C8H18N2NiS2 [Pc, no. 7] by r2SCAN+rVV10 -> hole mass (at 12° from the normal to the bc plane) 15 m_e
Ba5Sb2O10 [Cmc2_1, no. 36] by DFT-r2SCAN -> hole mass (along c) 24 m_e, hole mass (along a) 28 m_e
CuTe2I [P2_1/c, no. 14] by r2SCAN+rVV10 -> hole mass (along b) 1.1 m_e, hole mass (at 15° from [101]) 1.6 m_e, hole mass (at 9° from [10−1]) 2.1 m_e
C12H20N6O2 [P-1, no. 2] by r2SCAN+rVV10 -> hole mass (at 2° from a) 4.9 m_e, hole mass (at 16° from [01−1]) 26 m_e
Rb3TiCl6 [P-1, no. 2] by r2SCAN+U+rVV10 -> hole mass (at 7° from the normal to the bc plane) 8.7 m_e, hole mass (at 4° from [01−1]) 9.1 m_e
NaLi2LaCl6 [R3] by DFT-r2SCAN -> hole mass (in the ab plane) 13 m_e, hole mass (along c) 4.0 m_e
Na6Mn2V4O15 [P2/c, no. 13] by r2SCAN+U -> hole mass (along b) 2.0 m_e, hole mass (along c) 43 m_e
K4NpPu3O12 [C2/m] by DFT-r2SCAN -> hole mass (at 15° from the normal to the ab plane) 4.5 m_e, hole mass (along b) 5.3 m_e, hole mass (at 15° from a) 6.3 m_e
C12H11NO2 [P-1, no. 2] by r2SCAN+rVV10 -> hole mass (along a) 3.2 m_e
Cu3(TeO3)2Br2 [C2/m, no. 12] by r2SCAN+rVV10 -> hole mass (along b) 1.0 m_e, hole mass (at 9° from [10−1]) 3.7 m_e, hole mass (along [101]) 11 m_e
CrNp2Cl8 [C2/m] by r2SCAN+U+rVV10 -> hole mass (along b) 1.6 m_e
CsTlGeOSe2 [C2/m] by r2SCAN+rVV10 -> hole mass (along b) 0.33 m_e, hole mass (at 4° from the normal to the bc plane) 8.1 m_e, hole mass (at 4° from c) 8.4 m_e
C18H17N3OS [P-1] by r2SCAN+rVV10 -> hole mass (at 21° from [01−1]) 5.0 m_e, hole mass (at 16° from [10−1]) 20 m_e
Ag2InBS4 [I-4] by DFT-r2SCAN -> hole mass (in the ab plane) 0.77 m_e, hole mass (along c) 1.7 m_e
Na5PuO4 [C2/m] by DFT-r2SCAN -> hole mass (along b) 0.91 m_e, hole mass (at 8° from c) 1.4 m_e, hole mass (at 8° from the normal to the bc plane) 5.2 m_e
SrIn2SnO6 [R3, no. 146] by DFT-r2SCAN -> hole mass (in the ab plane) 5.6 m_e, hole mass (along c) 11 m_e
Cu2Al2TeSe3 [C2] by DFT-r2SCAN -> hole mass (at 29° from the normal to the ab plane) 0.46 m_e, hole mass (along b) 0.94 m_e, hole mass (at 29° from a) 1.6 m_e
Cs2CuCl3 [C2/c] by r2SCAN+rVV10 -> hole mass (along [101]) 7.6 m_e, hole mass (along b) 24 m_e
PbTa2V2O11 [R-3m, no. 166] by DFT-r2SCAN -> hole mass (in the ab plane) 1.6 m_e
MgNi2O4 [I4_1/amd, no. 141] by r2SCAN+U -> hole mass (in the ab plane) 2.6 m_e, hole mass (along c) 1.1 m_e
KGd(BH4)4 [P2_1/c, no. 14] by DFT-r2SCAN -> hole mass (along b) 1.2 m_e, hole mass (along c) 1.4 m_e, hole mass (normal to the bc plane) 9.3 m_e
LiGaCl3 [Pnma, no. 62] by DFT-r2SCAN -> hole mass (along a) 1.6 m_e, hole mass (along c) 6.9 m_e, hole mass (along b) 14 m_e
Cr(SeO3)F [P-1, no. 2] by r2SCAN+U -> hole mass (at 20° from the normal to the ab plane) 3.4 m_e, hole mass (at 19° from [11−1]) 7.4 m_e, hole mass (at 11° from a) 14 m_e
EuMg2OsH8 [P-3m1, no. 164] by DFT-r2SCAN -> hole mass (in the ab plane) 1.7 m_e, hole mass (along c) 46 m_e
CsMnInCl4 [P2_1/m, no. 11] by r2SCAN+U+rVV10 -> hole mass (along a) 0.61 m_e, hole mass (normal to the ab plane) 7.1 m_e, hole mass (along b) 24 m_e
C10H12BrNO4 [P-1, no. 2] by r2SCAN+rVV10 -> hole mass (at 16° from [101]) 10 m_e, hole mass (at 18° from b) 17 m_e, hole mass (at 17° from [1−1−1]) 21 m_e
Na3Bi2USe6 [C2/m, no. 12] by r2SCAN+rVV10 -> hole mass (along b) 30 m_e, hole mass (at 3° from the normal to the bc plane) 37 m_e
YInTe2 [P3m1] by r2SCAN+rVV10 -> hole mass (in the ab plane) 1.3 m_e, hole mass (along c) 0.13 m_e
RbK2Tb(PO4)2 [P-3m1, no. 164] by DFT-r2SCAN -> hole mass (in the ab plane) 9.2 m_e, hole mass (along c) 5.4 m_e
SnGeO4 [Cmmm, no. 65] by DFT-r2SCAN -> hole mass (along a) 1.3 m_e, hole mass (along b) 1.4 m_e, hole mass (along c) 1.9 m_e
Cd2MnNbO6 [C2/m] by r2SCAN+U -> hole mass (normal to the bc plane) 0.48 m_e, hole mass (along c) 4.2 m_e, hole mass (along b) 4.7 m_e
CdSb2H4F16 [P-1, no. 2] by r2SCAN+rVV10 -> hole mass (at 22° from [1−10]) 4.6 m_e, hole mass (at 18° from the normal to the ab plane) 9.2 m_e, hole mass (at 21° from [110]) 29 m_e